Computed values

When intermetallic Mo5Ru (space group P4/mmm) is calculated with PBEsol, the cell volume is 90.36 Å³ and the number of formula units Z is 1.
When the magnesium hafnium nitride MgHf3N4 (space group Pm-3m) is calculated with r2SCAN, the cell volume (Z = 1) is 90.24 Å³ and the volume per atom is 11.28 Å³.
When Co6NiTa2Ti2 (space group P3m1) is calculated with r2SCAN, the cell volume (11 atoms) is 139.7 Å³.
When intermetallic Ce2Pt2CdPb (space group Cm) is calculated with MACE-MPA-0 (machine-learned potential), the cell volume is 296.9 Å³ and the number of atoms in the cell is 12.
We ran r2SCAN on rock salt ScAs and found that its cell volume (Z = 4) is 164.1 Å³.
We ran PBEsol on the strontium tungsten oxide SrWO4 (space group I4_1/amd) and found that its cell volume is 400.6 Å³, its number of formula units Z is 4 and its volume per atom is 16.69 Å³.
We ran r2SCAN+D3(BJ) on UAs2O6 (space group C2/m) and found that its cell volume is 247.8 Å³ and its number of atoms in the cell is 18.
When CoNi2 (space group C2/c) is calculated with MEAM (force field), the cell volume is 132.0 Å³ and the number of atoms in the cell is 12.